Formula & Symmetry & Theory & Result \\
\hline
Mg1 Mn1 Pt1 Rh1 & F-43m, cubic & HSEsol & volume of the unit cell 231.7 Å³; number of formula units Z 4; volume per atom 14.48 Å³ \\
Nb1 Se6 Sr2 Ti1 & P-3m1, trigonal & DFT (PBEsol) & cell volume 239.6 Å³; number of atoms in the cell 10 \\
B4 Pd3 Pt5 & Cm, monoclinic & hybrid DFT (HSE06) & unit-cell volume (24 atoms) 307.7 Å³; volume per atom 12.82 Å³ \\
Cl1 I5 Zr2 & Amm2, orthorhombic & rVV10 & unit-cell volume 589.4 Å³; number of formula units Z 2; volume per atom 36.84 Å³ \\
hcp Ag & P63/mmc & DFT (r2SCAN) & unit cell volume 34.67 Å³; number of atoms in the cell 2 \\
SrCu2S2 & C2/m & DFT (r2SCAN) & volume of the unit cell (10 atoms) 234.3 Å³ \\
As2 Co1 Hf1 Y1 & P6$_3$mc, hexagonal & DFT (PBEsol) & volume of the unit cell 182.0 Å³; number of formula units Z 2 \\
Sn1 Ta1 & P-3m1, trigonal & DFT (r2SCAN) & conventional cell volume (Z = 40) 2119 Å³ \\
Co1 Mn1 Te1 & Cmcm, orthorhombic & r2SCAN+rVV10 & cell volume V (Z = 4) 228.2 Å³ \\
Ge1 N1 Na1 O1 & Pca2$_1$, orthorhombic & DFT (PBE) & unit cell volume (Z = 4) 218.4 Å³; volume per atom 13.65 Å³ \\
Mo3 Ni1 & Pm-3n, cubic & TM & unit cell volume 114.3 Å³; number of formula units Z 2 \\
Pt5 Rh1 & P4/mmm, tetragonal & PET-OMat-S (machine-learned potential) & unit-cell volume 92.11 Å³; number of atoms in the cell 6 \\
O1 S1 Te1 & P2$_1$/m, monoclinic & rVV10 & cell volume V (Z = 2) 115.5 Å³; volume per atom 19.26 Å³ \\
ZrS$_2$ (zirconium disulfide) & R-3m, rhombohedral & r2SCAN+D3(BJ) & conventional cell volume (hexagonal axes) 209.0 Å³; number of formula units Z 3 \\
Os5 Ta3 & I4/mmm, tetragonal & DFT (PBE) & unit cell volume (Z = 2) 251.0 Å³; volume per atom 15.69 Å³ \\
Rb2Na3TlO4 & Ibam & DFT (r2SCAN) & unit cell volume (40 atoms) 765.2 Å³; volume per atom 19.13 Å³ \\